URuB4 (Cmmm)
functional: HSEsol
average DOS within approximately ±0.4 eV of the Fermi level: 0.357 states/eV per atom

Ti6AgSe8 (R-3)
functional: HSE
average DOS within approximately ±0.4 eV of the Fermi level: 0.454 states/eV per atom

Fe6Pt2PdNi (P4mm)
functional: r²SCAN
average DOS within approximately ±0.4 eV of the Fermi level: 0.644 states/eV per atom
spin polarization near the Fermi level: -60.67 %
maximum spin magnetic moment on a single atom: 3.284 Bohr magnetons

Pb2TiNbO6 (Fm-3m), Al atom occupying a Pb lattice site, 1 of 8 replaced
functional: HSE
average DOS within approximately ±0.4 eV of the Fermi level: 0.180 states/eV per atom

TaTi5O12 (C2/m), S atom occupying an O lattice site (site 2 of 5), 1 of 24 replaced
functional: GGA-PBEsol
average DOS within approximately ±0.4 eV of the Fermi level: 0.463 states/eV per atom

ScAgZn4 (P63mc)
functional: rev-vdW-DF2
average DOS within approximately ±0.4 eV of the Fermi level: 0.517 states/eV per atom

ErPdBi (F-43m)
functional: PBEsol+SOC
remark: doubtful
average DOS within approximately ±0.4 eV of the Fermi level: 2.013 states/eV per atom

LaScSn6 (P4/mmm), neutral La vacancy, supercell of 32 atoms
functional: r2SCAN+D3(BJ)+SOC
average DOS within approximately ±0.4 eV of the Fermi level: 0.488 states/eV per atom

Y2Rh3Sn5 (Cmc21), Cd atom occupying a Sn lattice site (site 2 of 5), doped with 5% cadmium
functional: MS-PBEl
average DOS within approximately ±0.4 eV of the Fermi level: 0.444 states/eV per atom

CaRhSb2 (R3m)
functional: DFT-LDA
average DOS within approximately ±0.4 eV of the Fermi level: 0.421 states/eV per atom

Ti4NbMo3C4 (R3m), neutral Nb-on-Ti antisite (site 2 of 2), supercell of 24 atoms
functional: HSE
average DOS within approximately ±0.4 eV of the Fermi level: 0.536 states/eV per atom

TaPtSSe3 (P3m1), Cl atom occupying a Se lattice site (site 3 of 3), 1 of 12 replaced
functional: MS1
average DOS within approximately ±0.4 eV of the Fermi level: 0.407 states/eV per atom